Computed values

hexagonal CuTe (P6$_3$/mmc, No. 194) was studied in DFT (r2SCAN), where its unit-cell volume (12 atoms) equals 299.3 Å³.
monoclinic P$_2$Te$_5$ (C2/m, No. 12) was studied in r²SCAN+D3(BJ), where its volume of the conventional unit cell (Z = 2) equals 412.2 Å³ and its volume per atom equals 29.44 Å³.